Simulation summary

When Ba2BiPaO6 (Fm-3m) is calculated with r2SCAN, the energy above hull (E_hull) is 64 meV/atom, the cohesive energy is 5.89 eV/atom, the ρ is 7.52 g/cm3 and the formation enthalpy with spin-orbit coupling is -2.869 eV/atom.